DFT (r2SCAN) run on Bi2 In3 Mg8 (Cmmm, No. 65) finished: reflectance at 450 nm = 65 %, reflectance at 550 nm = 62 %, reflectance at 633 nm = 59 %, reflectance at 650 nm = 59 %
DFT (r2SCAN) run on Ba1 In2 Pt2 (C2/c, No. 15) finished: In 5p electron count per atom (filled states) = 2.1, In 5p-band center vs. EF (occupied states) = -3.03 eV